crystal & space group & functional & result \\
\hline
Cs3 Er1 Pm2 Te6 & C2/m, #12 & r²SCAN+rVV10 & effective mass of holes in the a direction 0.39 mₑ; hole effective mass along the b axis 0.39 mₑ; effective mass of holes along c* 2.6 mₑ \\
NaSCN·2H2O & P-1, #2 & r²SCAN+rVV10 & mh* at 2° from [110] 2.7 mₑ; effective mass of holes at 6° to the ab-plane normal 10 mₑ; mh* at 6° from [1−10] 41 mₑ \\
C13H12N2O4S2 & P-1, #2 & r²SCAN+rVV10 & hole effective mass at 19° from the b axis 1.9 mₑ; mh* at 26° from [1−10] 2.3 mₑ \\
Ga2(TeO3)3·3H2O & R3c & DFT (r2SCAN) & ab-plane hole mass 11 mₑ; mh* (∥ c) 6.3 mₑ \\
Co3 O6 Te1 & R3, #146 & r²SCAN+U & ab-plane hole mass 4.3 mₑ; mh* (∥ c) 4.8 mₑ \\
Ag3 Li1 Np2 S6 & C2/m, #12 & DFT (r2SCAN) & hole effective mass along the b axis 0.91 mₑ; mh* (∥ c) 1.5 mₑ; effective hole mass mh along the reciprocal axis a* 23 mₑ \\
Be1 Cl3 K1 & C2/m, #12 & r²SCAN+rVV10 & effective mass of holes at 15° to the c-axis 3.3 mₑ; hole effective mass along the b axis 4.1 mₑ; effective mass of holes at 15° to the bc-plane normal 7.7 mₑ \\
Cl4 Cs2 Eu1 & I4/mmm, #139 & r²SCAN+rVV10 & ab-plane hole mass 14 mₑ \\
Mn1 Rb1 Te3 Y1 & Cmcm, #63 & r²SCAN+rVV10 & effective mass of holes in the a direction 0.54 mₑ; hole effective mass along the b axis 1.4 mₑ; mh* (∥ c) 3.0 mₑ \\
BaZnBe2F8 & C2/m & DFT (r2SCAN) & hole effective mass along the b axis 12 mₑ; effective mass of holes at 2° to the bc-plane normal 27 mₑ \\
O3 Pb1 Zr1 & Pba2, #32 & DFT (r2SCAN) & hole effective mass along the b axis 0.71 mₑ; effective mass of holes in the a direction 0.85 mₑ; mh* (∥ c) 1.0 mₑ \\
B1 Br1 O3 Pb2 & P321, #150 & DFT (r2SCAN) & ab-plane hole mass 1.2 mₑ; mh* (∥ c) 1.8 mₑ \\